Computed values

## C1 Hf4 O1 (#164)
r²SCAN+rVV10 results
magnetic moment: 0.00 μB per formula unit

## P1 Ru1 Sr1 (#129)
r²SCAN+rVV10 results
magnetic moment: 0.00 μB per formula unit

## Ag1 Ba4 Mg1 (#123)
r²SCAN results
magnetic moment: 0.83 μB per formula unit

## NiPd2F6 (P63/mcm)
r²SCAN+U results
remark: the magnetic order is undecided
magnetic moment: 0.00 μB per formula unit

## MgZrO3 (R-3)
r²SCANh results
magnetic moment: 0.00 μB per formula unit

## H4 Pt1 Sr2 (#139)
GGA-PBEsol results
magnetic moment: 0.00 μB per formula unit

## Gd1 Ge1 Sc1 (#139)
MS0 results
magnetic moment: 7.99 μB per formula unit

## Cs1 Dy1 Se3 Sr1 (#14)
r²SCAN results
remark: 4f moments left out
magnetic moment: 0.00 μB per formula unit

## BaMo2F8 (Immm)
WC results
remark: not the ground state
magnetic moment: 6.00 μB per formula unit

## Co6 P4 Sc1 (#187)
r²SCAN results
magnetic moment: 0.00 μB per formula unit

## Cs4 Fe1 I2 S2 (#71)
r²SCAN results
magnetic moment: 0.00 μB per formula unit

## boron monosulfide (#164)
optB86b-vdW results
magnetic moment: 0.00 μB per formula unit

## Ga1 Pd1 Tm1 (#62)
r²SCAN results
remark: 4f moments left out
magnetic moment: 0.00 μB per formula unit

## Al3 Ga1 Zn2 (#164)
r²SCAN results
magnetic moment: 0.00 μB per formula unit

## Au1 Pt1 Sb2 Sc2 (#115)
r²SCAN results
magnetic moment: 0.00 μB per formula unit

## P1 Pt1 Sc1 (#62)
r²SCAN results
magnetic moment: 0.00 μB per formula unit

## beta-tungsten oxide (W10O29)
r²SCAN+rVV10 results
magnetic moment: 0.00 μB per formula unit

## GeSi31O64 (C2)
r²SCAN results
magnetic moment: 0.00 μB per formula unit

## O49 W16 (#1)
r²SCAN results
magnetic moment: 0.00 μB per formula unit

## Ba2 Mg1 Nb1 O6 (#225)
r²SCAN results
magnetic moment: 1.0 μB per formula unit

## B2 Cr1 O6 Y1 (#148)
r²SCAN+U results
remark: the magnetic order is undecided
magnetic moment: 3.0 μB per formula unit

## Ga2 Mn1 Ru1 (#225)
r²SCAN results
magnetic moment: 3.47 μB per formula unit

## La2 Mg2 Sb3 (#166)
r²SCAN+rVV10 results
magnetic moment: 0.00 μB per formula unit

## Br2 Mn1 S2 Ti1 (#25)
rev-vdW-DF2 results
remark: another spin order may be lower
magnetic moment: 4.05 μB per formula unit

## Ge3 Sr5 (#140)
r²SCAN results
magnetic moment: 0.00 μB per formula unit

## Ag1 In1 Zr2 (#139)
optB86b-vdW results
magnetic moment: 0.00 μB per formula unit

## CsAgSe (P4/nmm)
HSE06+D3 results
magnetic moment: 0.00 μB per formula unit

## Ga1 Hf2 (#140)
GGA-PBE results
magnetic moment: 0.00 μB per formula unit

## Cl2 I2 Tc1 (#13)
r²SCAN+rVV10 results
magnetic moment: 0.00 μB per formula unit

## Co2 Ni1 Pd2 (#107)
DFT-LDA results
remark: another spin order may be lower
magnetic moment: 4.38 μB per formula unit

## Au1 F4 Ni1 (#65)
PBE+U results
remark: another spin order may be lower
magnetic moment: 1.00 μB per formula unit

## hexagonal iron monogermanide
HISS results
remark: other calculations of this phase find no net moment
magnetic moment: 2.78 μB per formula unit